DFT results

* Y2InGe2 (P4/mbm, no. 127): DFT (r2SCAN) theoretical density 6.37 g/cm3, energy above the convex hull of competing phases -2 meV/atom, N(E_F) 0.44 per eV per atom
* Sc2PBi (R-3m, no. 166): DFT (PBEsol) formation energy -1.1 eV atom⁻¹
* MoSeTe (P6_3mc, no. 186), 2D sheet, 1 layer: DFT (LDA) energy of cleavage 0.3 J/m2
* YbGa2 (P6_3/mmc, no. 194): DFT (r2SCAN) theoretical density 8.61 g/cm3, energy above the convex hull of competing phases -55 meV/atom, atomisation energy per atom 3.24 eV atom⁻¹, N(E_F) 0.29 per eV per atom